Calculated properties

Calculations on Ni₅Pd₅Pt₂ intermetallic (C2/m) with r²SCAN yield a Fermi-level density of states of 1.03 per eV per atom.
With r2SCAN+U, scaled to measurement, we obtain for ilmenite-type MgGeO₃ (R3̄) a r2SCAN+U-derived photon energy of Mn(II) emission of 1.82 eV.
Calculations on CrAlGeSe₅ (P2₁/c) with r2SCAN+rVV10 yield an E_form of -0.66 eV atom⁻¹.
With LDA, we obtain for GeSi₄ (I4̄m2) a frequency of the lowest Γ-point optical mode (negative values denote imaginary frequencies) of 85.75 cm⁻¹.
Calculations on Ag₂GeSeS₂ (Cmc2₁) with r2SCAN+rVV10 yield a modulus of rigidity (G) of 12 GPa and an E of 33 GPa.
With r²SCAN, we obtain for the (131) surface of Ni₅Si (nickel silicide) (Cmmm) (top layer Ni₅Si, then Ni₅Si) a local magnetic moment of the topmost Ni atoms of 0.54 μB.
Calculations on the point defect V_{Ti}⁰ in TiPt₃S₈ (titanium platinum sulfide) (P3̄m1) (48-atom cell, from the pure elements) with MS0 (remark: doubtful: it includes the strain energy of another functional's geometry) yield a defect formation enthalpy ΔH_f of 8.13 eV.
Calculations on free holes in AgNbO₃ (silver niobium oxide) (Cmcm) with HSE06 + SOC yield a S (600 K, doping 1e+18 cm⁻³) of 816 μV K⁻¹, a S (600 K, doping 1e+19 cm⁻³) of 618 μV K⁻¹, a S (600 K, doping 1e+20 cm⁻³) of 422 μV K⁻¹ and a S (600 K, doping 1e+21 cm⁻³) of 241 μV K⁻¹.
With r2SCAN+rVV10, we obtain for SnIn₂I₂Cl₂ (Immm) an electron m* (∥ a) of 0.35 m₀, a b-axis electron effective mass of 0.36 m₀ and an electron effective mass along c of 1.6 m₀.
With r²SCAN, we obtain for Ca₄NaB₃N₆(310) (Im3̄m) an E_surf of 1.23 J/m2.
With r²SCAN, we obtain for Hf₄C₃ (hafnium carbide) (R3̄m) a volume per atom of 14.2 Å³/atom.
With r²SCAN, we obtain for Ba₂SrCa₃As₆ (barium strontium calcium arsenide) (R32) an E_form of -1.29 eV atom⁻¹.
With r2SCAN+rVV10, we obtain for PtWCl₆ (platinum tungsten chloride) (P1̄) a ρ of 4.56 g/cm3, a formation energy with respect to competing phases of 136 meV per atom and a cohesive energy of 3.64 eV atom⁻¹.
Calculations on Zr₂CoNi intermetallic (Amm2) with LAK yield a calculated E_g of 0.00 eV.
Calculations on Zn substituting for In (site 4 of 4) in In4Au3SnBi (P3m1) (1 in 16) with r2SCAN+SOC yield a density of states within about 0.4 eV of the Fermi energy of 0.340 states/eV per atom.
Calculations on C₁₈H₁₀CrN₂O₆ (P1̄) with r2SCAN+rVV10 yield a 2p-projected electron count per N site in the occupied bands of 3.0, a nitrogen 2p band centre (filled states only, valence band top at zero) of -6.68 eV, a 1s-projected electron count per H site in the occupied bands of 0.7, a hydrogen 1s band centre (filled states only, valence band top at zero) of -6.04 eV, a 3d-projected electron count per Cr site in the occupied bands of 5.4 and a chromium 3d band centre (filled states only, valence band top at zero) of -1.72 eV.
With r2SCAN + SOC, we obtain for electrons as charge carriers in C₂H₆BiN₉OS (P1̄) a S (900 K, doping 1e+18 cm⁻³) of -739 μV K⁻¹, a S (900 K, doping 1e+19 cm⁻³) of -540 μV K⁻¹, a S (900 K, doping 1e+20 cm⁻³) of -341 μV K⁻¹ and a S (900 K, doping 1e+21 cm⁻³) of -135 μV K⁻¹.
With r²SCAN, we obtain for B₆P (R3̄m) a vibrational free energy at 50 K of 128 meV per atom, a vibrational free energy at 100 K of 128 meV per atom, a vibrational free energy at 200 K of 126 meV per atom, a vibrational free energy at 298 K of 122 meV per atom, a vibrational free energy at 600 K of 85 meV per atom and a vibrational free energy at 1000 K of -11 meV per atom.
Calculations on Pb₂ZrTiO₆(110) [perovskite (100)] on top of cubic CdS(100) with r2SCAN+rVV10 with HSE06 band edges yield a valence band lineup (Pb₂ZrTiO₆ measured from CdS) of 0.10 eV.
Calculations on Y₂Au₂Si₃ (yttrium gold silicide) (Cmcm) with r²SCAN yield an interband imaginary permittivity ε″ at 3 eV of 16 and an interband imaginary permittivity ε″ at 5 eV of 8.3.
With r2SCAN+rVV10, we obtain for Fe(100) on CaAl₄O₇(100) a d_min (film–substrate) of 1.90 angstrom and an interface dipole (ID) of 1.30 eV.
Calculations on HfAg₂As₂O₆ (C2/m) with r²SCAN yield an electron DOS mass m_de of 0.56 m₀, a conduction-band effective DOS at 300 K of 1e+19 per cm³, a spacing of the two lowest CBs of 1.68 eV, a hole eff. mass of 1.1 m₀, a density of states effective mass of holes of 1.1 m₀ and an effective density of states in the valence band at 300 K of 2.9e+19 per cm³.
Calculations on AlVO₄ (aluminum vanadium oxide) (Pnc2) with r2SCAN + SOC yield a valence-band spin splitting of 0.00 meV and an energy separation of the spin-split conduction bands of 23 meV.
With r²SCAN, we obtain for YbNi₄As₂ (ytterbium nickel arsenide) (P4₂/mnm) a R(450 nm) of 44 %, a R(550 nm) of 52 %, a R(633 nm) of 52 % and a R(650 nm) of 53 %.
With PBEsol, we obtain for MgCdPd3Si (R3m) (remark: without LO-TO splitting) a highest-frequency Γ mode without LO–TO splitting of 368 cm⁻¹.
With r²SCAN, we obtain for NdOF (Pnma) an electron effective mass of 1.60 m₀.
With r²SCAN, we obtain for Pd₇Cu₄Ga intermetallic (P3̄m1) a mean atoms-in-molecules (AIM) basin volume for Pd of 15.6 Å³, a mean atoms-in-molecules (AIM) basin volume for Cu of 11.1 Å³ and a mean atoms-in-molecules (AIM) basin volume for Ga of 11.0 Å³.
With r²SCAN, we obtain for Nb₂RuSi₂ (niobium ruthenium silicide) (C2/m) a Fermi-level density of states of 0.39 per eV per atom.
With r2SCAN+rVV10 with HSE06 band edges, we obtain for CuInSe₂(110) on top of ZnGeAs₂(110) (remark: not checked against measurements) a valence band lineup (CuInSe₂ measured from ZnGeAs₂) of -0.40 eV and a conduction band lineup (CuInSe₂ measured from ZnGeAs₂) of -0.68 eV.
Calculations on KFeF₄ (potassium iron fluoride) (Cmcm) with r2SCAN+U yield an average partial charge on potassium by Bader partitioning of 0.91 e, an average partial charge on iron by Bader partitioning of 2.15 e and an average partial charge on fluorine by Bader partitioning of -0.77 e.
With r²SCAN, we obtain for ScNbPd₆ intermetallic (P4/mmm) an elastic stiffness constant C11 of 276 GPa, an elastic stiffness constant C12 of 145 GPa, an elastic stiffness constant C13 of 140 GPa, an elastic stiffness constant C33 of 274 GPa, an elastic stiffness constant C44 of 106 GPa and an elastic stiffness constant C66 of 111 GPa.
With r²SCAN, we obtain for Y₂RhPtSi₄ (yttrium rhodium platinum silicide) (Amm2) an ε_1 at 633 nm of 0.21 and an imaginary permittivity ε″ at 633 nm of 14.